First-principles data

Calculations on BaPtS₂ [Cmcm] with r2SCAN+rVV10 yield a bulk modulus of 47 GPa.